Hf3Co8Cu [No. 160]
functional: optB88-vdW
net magnetic moment: 5.01 μB/formula unit

Y3PdAl3Si2 [No. 189]
functional: DFT (r2SCAN)
net magnetic moment: 0.00 μB/formula unit

Li3ScO3 [No. 148]
functional: r²SCAN+rVV10
net magnetic moment: 0.00 μB/formula unit

TiMn [Pm-3m]
functional: DFT (r2SCAN)
remark: the magnetic order is undecided
net magnetic moment: 0.9 μB/formula unit

Co2TiO5 [No. 9]
functional: r²SCAN+rVV10
net magnetic moment: 0.00 μB/formula unit

VSi23O48 [No. 5]
functional: DFT (r2SCAN)
remark: the magnetic order is undecided
net magnetic moment: 1.00 μB/formula unit

OsIrB2 [No. 44]
functional: DFT (r2SCAN)
net magnetic moment: 0.00 μB/formula unit

Ti2Cl3IBr2 [No. 6]
functional: PBE+D3(BJ)
net magnetic moment: 0.28 μB/formula unit

Nb2FeCo [No. 12]
functional: DFT (r2SCAN)
remark: the magnetic order is undecided
net magnetic moment: 2.2 μB/formula unit

MnSe [No. 164]
functional: LDA+U
net magnetic moment: 0.00 μB/formula unit

GdMgPt [No. 189]
functional: DFT (r2SCAN)
net magnetic moment: 7.57 μB/formula unit

Be2Ge2As3P [No. 5]
functional: DFT (r2SCAN)
net magnetic moment: 0.00 μB/formula unit

L11 NiCu
functional: WC
remark: doubtful
net magnetic moment: 0.20 μB/formula unit

MgCdCo2O4 [No. 6]
functional: DFT (PBEsol)
remark: not the ground state
net magnetic moment: 6.07 μB/formula unit

FeSbO4 [P-421m]
functional: hybrid DFT (HSE06)
net magnetic moment: 0.00 μB/formula unit

SmZnGe [No. 194]
functional: DFT (r2SCAN)
remark: 4f moments left out
net magnetic moment: 0.00 μB/formula unit

YHfCoGe2 [No. 119]
functional: DFT-LDA
net magnetic moment: 0.00 μB/formula unit

VReSe4 [No. 187]
functional: PBE+D3(BJ)
remark: another spin order may be lower
net magnetic moment: 0.86 μB/formula unit

Zr2TaCN2 [No. 139]
functional: DFT (r2SCAN)
net magnetic moment: 0.00 μB/formula unit

Mg2SnS4 [No. 82]
functional: r²SCAN+rVV10
net magnetic moment: 0.00 μB/formula unit

Lu2In2Te3Se [No. 166]
functional: DFT (r2SCAN)
net magnetic moment: 0.00 μB/formula unit

pyrochlore Bi2Sn2O7
functional: DFT (r2SCAN)
net magnetic moment: 0.00 μB/formula unit

BaW3N6 [P63/m]
functional: DFT (r2SCAN)
net magnetic moment: 0.00 μB/formula unit

SrFeTeO6 [No. 5]
functional: r²SCAN+rVV10
net magnetic moment: 0.00 μB/formula unit